## Ta$_2$C (tantalum hemicarbide) in Pnnm, #58
PBEsol with spin–orbit coupling results
electrical resistivity at 300 K: 34 μΩ cm
expt.: Ta2C (hexagonal): resistivity 80 μΩ cm